Simulation summary

formula & space group & experiment & theory & result \\
\hline
HfOs & Pm-3m & - & a learned potential, quasi-harmonic to first order, on a structure that the potential relaxed and DFT didn't & orientationally averaged coefficient of linear thermal expansion α at 300 K from a machine-learned interatomic potential 5.3 ×10⁻⁶ K⁻¹; MLIP-predicted mean CLTE, 300 K to 1000 K 5.5 ×10⁻⁶ K⁻¹; mean Grüneisen constant at 300 K using a machine-learned force field 1.60; thermal pressure coefficient at 300 K from a machine-learning potential 3.72 MPa/K; axial thermal expansivity along a at T = 300 K using a machine-learned force field 5.3 ×10⁻⁶ K⁻¹; linear thermal expansivity parallel to b at T = 300 K (machine-learned force field) 5.3 ×10⁻⁶ K⁻¹ \\
TiN & - & plasma energy = 7 eV & GGA-PBEsol & density of electronic states g(E) within roughly 0.2 eV on either side of the Fermi level 0.404 states/eV per atom; ⟨v$_{F}$⟩ 7.307 10⁵ m/s; direction-averaged Drude plasma frequency 7.913 eV; product of resistivity and electron mean free path, averaged over directions 5.961 10⁻¹⁶ Ω m² \\